Calculated properties

Crystal, Space group, Functional, Energy separation ΔE to the next valence band [eV]
trigonal Cd1 Na1 Rb1 Se2, P3m1, r2SCAN+rVV10, 0.00
monoclinic C12H8Cl2N2O2Os, Pc, r2SCAN+rVV10, 0.00
monoclinic C10H13N3O3, P2_1, r2SCAN+rVV10, 0.00